First-principles data

## bismuth aluminum sulfide BiAlS2 [#13]
r²SCAN results
remark: metallic, and in good metals electrons carry most of the heat
ratio of bulk modulus to shear modulus: 2.94
longitudinal wave velocity: 4.45 km s⁻¹
shear sound velocity: 2.15 km s⁻¹
mean sound velocity v_m: 2.42 km s⁻¹
Θ_D: 257 K
minimum lattice contribution to the thermal conductivity: 0.62 W/(m·K)